First-principles data

With rSCAN, we obtain for tetragonal TaO (P4/nmm) (+1.2% uniaxial strain parallel to [001]) a density of electronic states g(E) within roughly 0.2 eV on either side of the Fermi level of 0.638 states/eV per atom and a ⟨vF⟩ of 3.927 10⁵ m/s.

With vdW-DF3-opt1, we obtain for monoclinic TaAu5 (C2/m) a cell volume per atom of 17.4 Å³/atom.

With HSE06+BSE, we obtain for trigonal RbHgBiCl6 (P312) an electron–hole binding energy of the lowest direct excitonic state of 1.438 eV, an EX (lowest bright state) of 2.852 eV and a refractive index at λ = 589 nm from the Bethe–Salpeter equation of 2.059.

In the lab, unstrained MoN (hexagonal) shows a density of 9.18 g/cm³ (theoretical (full) density). Calculations on MoN (P63/mmc) (-1% biaxial strain in the (11-20) plane) with r²SCAN yield a lattice parameter a of 2.830 Å, a c of 11.28 Å, a density of 9.260 g cm⁻³, a mean nearest-neighbor separation of 2.140 Å, a min. Mo–1NN distance of 2.122 Å and a d_max from Mo to its first coordination shell of 2.199 Å.

With r²SCAN, we obtain for orthorhombic Sr2Pt2Cu (Immm) a hyperbolic spectral bandwidth Δ(ħω) of 0.00 eV and a mean ε2 over 800–2500 nm (interband only, no Drude term) of 20.

With r²SCAN, we obtain for monoclinic ScPdAu4 (C2/m) a modulus of rigidity (G) of 39.6 GPa, a Young's modulus of 109 GPa, a negative ratio of transverse to axial strain of 0.38, a density of 15.1 g cm⁻³, a bulk modulus of 150 GPa and a universal anisotropy index A^U of 1.1.

Calculations on orthorhombic AlBS3 (Cmc21) with HSE06+D3 yield a magnetic moment of 0.00 Bohr magnetons per atom.

Calculations on VMoC (P3m1) with optB86b-vdW (remark: doubtful: it includes the strain energy of another functional's geometry) yield an E_f of -0.36 eV/atom.

With r2SCAN with HSE06 band edges, we obtain for K vacancy in KScO2 (R-3m) (in the growth that favours it most) (remark: further charges may be stable) a formation energy ΔEf with the Fermi level at the center of the bandgap of -0.70 eV.

With TM, we obtain for tetragonal Mn2Pd3 (101) (I4/mmm) (9.0-Å-thick slab) (remark: not the ground state) a WF of 4.15 eV.

Calculations on V_Ge migration in trigonal GeSb4Te7 (ion charge: 2, path: the easiest) with HSE06 on a learned potential's paths yield a barrier height for migration of 1.56 eV.

Calculations on orthorhombic Ce2ReN3 (Immm) with r²SCAN yield an E_f of -1.33 eV/atom.

With r2SCAN+rVV10, we obtain for SnS2 (0001) deposited on SbI3 (0001) an ideal work of separation of 0.201 J/m^2, a minimum distance across the interface d_min of 3.66 Å and an interface dipole of 0.0246 eV.

With r²SCAN, we obtain for hexagonal HfTiInC (P63mc) an electric field gradient Vzz at Hf of 14.4 ×10²¹ V/m², a η of the EFG at Hf of 0.00, an unsigned quadrupole coupling constant (QCC) of Hf of 1177 MHz, a highest zero-field quadrupole resonance frequency of the Hf nuclei of 252 MHz, an electric field gradient Vzz at Ti of 2.02 ×10²¹ V/m² and a η of the EFG at Ti of 0.00.

With r²SCAN, we obtain for triclinic NiCu2Zn9 (P-1) a real part ε1 of the complex permittivity for 633 nm light of -15 and a dielectric loss factor ε″ at 633 nm wavelength of 25.

With r2SCAN+rVV10, we obtain for tetragonal Ag2CuPSe4 (101) (I-4) a surface energy γ of 0.37 J/m^2.

With PBEsol on HSE06 bands, we obtain for n-type carriers in ZnAl2O4 spinel (Fd-3m) a μ_drift (300 K) of 280 cm² V⁻¹ s⁻¹, a 300 K thermoelectric weighted mobility (μW) of 64 cm² V⁻¹ s⁻¹, a carrier diffusion coefficient at room temperature of 7.2 cm²/s, a momentum relaxation time at room temperature of 61 fs, a relative contribution of the acoustic branches to electrical resistivity (nearest 5%) of 0.00 and a m*_cond(300 K) of 0.38 m_e.

With r²SCAN, we obtain for cubic NaBrO3 (P213) an unsigned quadrupole coupling constant (QCC) of Br of 353 MHz, a highest zero-field quadrupole resonance frequency of the Br nuclei of 176 MHz, an electric field gradient Vzz at O of 19.0 ×10²¹ V/m², a η of the EFG at O of 0.05, an unsigned quadrupole coupling constant (QCC) of O of 11.8 MHz and a highest zero-field quadrupole resonance frequency of the O nuclei of 3.53 MHz.

Calculations on a Zn-on-Cd antisite (ZnCd) in cubic ordered Cd0.25Zn0.75S (P-43m) (at the chemical potential limit most favorable to the defect) with r2SCAN with HSE06 band edges (remark: Its formation energy is below zero at every Fermi level, so either the crystal takes up this defect in bulk, or a competing phase that would limit it isn't listed) yield a formation energy ΔEf with the Fermi level at the center of the bandgap of -0.14 eV.

With BEEF-vdW, we obtain for rhombohedral Ni7Co (R-3m) (in the Fe7Co lattice) a magnetic moment of 0.74 Bohr magnetons per atom.

With PBEsol, we obtain for a neutral Pd-site vacancy (VPd) in cubic Pd2ZnIn (Fm-3m) (32-site supercell) a density of electronic states g(E) within roughly 0.4 eV on either side of the Fermi level of 0.328 states/eV per atom.

Calculations on K on the Ba site (KBa) in double perovskite Ba2InTaO6 with r2SCAN with HSE06 band edges yield a PL FWHM (300 K, electron capture, initial charge 0) of 0.61 eV.

Calculations on hexagonal Y3Mg3Ir2Ag (P-62m) with r²SCAN yield a 4d-projected local density of states at the Fermi level per eV per yttrium atom of 0.95, a 5d-projected local density of states at the Fermi level per eV per iridium atom of 0.34 and a 4d-projected local density of states at the Fermi level per eV per silver atom of 0.037.

Calculations on orthorhombic SrAl3B (Cmmm) with r²SCAN yield an E_f of -0.29 eV/atom.